Simulation summary

N4Y3Zr2 (space group P-3m1, #164) by r2SCAN+rVV10 → relative mass increase Δm/m_0 for the first Mg uptake step 2.2 %